DFT results

The (10-11) surface of Hf4NbC5 (R-3m) (ending in half a plane of C over Hf, C, Hf, C and Nb) was studied in r2SCAN, where its outward displacement of the outermost C atoms relative to the slab centre equals -0.15 Å. Within r2SCAN, orthorhombic Sr10Al4Si6O (100) (Immm, No. 71) (Sr10Al4Si6O termination above Sr10Al4Si6O) is found to have an outward displacement of the outermost Si atoms relative to the slab centre of -0.29 Å, an outward displacement of the outermost O atoms relative to the slab centre of 0.02 Å and an outward displacement of the outermost Al atoms relative to the slab centre of 0.19 Å.